compound  symmetry  theory  result
FeBe12  I4/mmm  DFT (r2SCAN)  iron electric field gradient (V_zz) -2.51 ×10²¹ V/m²; electric field gradient asymmetry η at the iron nucleus 0.00
LiNaO7Ti3  Fmmm, #69  DFT (r2SCAN)  sodium electric field gradient (V_zz) -0.66 ×10²¹ V/m²; electric field gradient asymmetry η at the sodium nucleus 0.17; size of the Na NMR quadrupolar coupling C_Q 1.65 MHz; max. NQR freq. (Na) 0.830 MHz; lithium electric field gradient (V_zz) -0.086 ×10²¹ V/m²; electric field gradient asymmetry η at the lithium nucleus 0.76
K2NiF4-type F4K2Mg  -  DFT (r2SCAN)  potassium electric field gradient (V_zz) -0.62 ×10²¹ V/m²; electric field gradient asymmetry η at the potassium nucleus 0.00; size of the K NMR quadrupolar coupling C_Q 0.905 MHz; max. NQR freq. (K) 0.453 MHz; magnesium electric field gradient (V_zz) -0.23 ×10²¹ V/m²; electric field gradient asymmetry η at the magnesium nucleus 0.00
C24H22N4O8S2  P-1, #2  r2SCAN+rVV10  sulfur electric field gradient (V_zz) 2.21 ×10²¹ V/m²; electric field gradient asymmetry η at the sulfur nucleus 0.40; size of the S NMR quadrupolar coupling C_Q 3.71 MHz; max. NQR freq. (S) 1.90 MHz
B4Eu2Rh5  Fmmm, #69  DFT (r2SCAN)  europium electric field gradient (V_zz) -17.0 ×10²¹ V/m²; electric field gradient asymmetry η at the europium nucleus 0.90; size of the Eu NMR quadrupolar coupling C_Q 371 MHz; max. NQR freq. (Eu) 99.9 MHz; boron electric field gradient (V_zz) 0.66 ×10²¹ V/m²; electric field gradient asymmetry η at the boron nucleus 0.72
AlCrMgS4  Imma, #74  DFT (r2SCAN)  magnesium electric field gradient (V_zz) 0.131 ×10²¹ V/m²; electric field gradient asymmetry η at the magnesium nucleus 0.63; size of the Mg NMR quadrupolar coupling C_Q 0.631 MHz; max. NQR freq. (Mg) 0.177 MHz; aluminum electric field gradient (V_zz) -0.32 ×10²¹ V/m²; electric field gradient asymmetry η at the aluminum nucleus 0.03
CuF3Fr  P4/mbm, #127  DFT (r2SCAN)  francium electric field gradient (V_zz) 6.99 ×10²¹ V/m²; electric field gradient asymmetry η at the francium nucleus 0.00; copper electric field gradient (V_zz) -12.3 ×10²¹ V/m²; electric field gradient asymmetry η at the copper nucleus 0.17; size of the Cu NMR quadrupolar coupling C_Q 65.5 MHz; max. NQR freq. (Cu) 32.9 MHz
CuVO3  Im-3  DFT (r2SCAN)  vanadium electric field gradient (V_zz) 1.73 ×10²¹ V/m²; electric field gradient asymmetry η at the vanadium nucleus 0.00; size of the V NMR quadrupolar coupling C_Q 2.17 MHz; max. NQR freq. (V) 0.466 MHz; oxygen electric field gradient (V_zz) -2.61 ×10²¹ V/m²; electric field gradient asymmetry η at the oxygen nucleus 0.40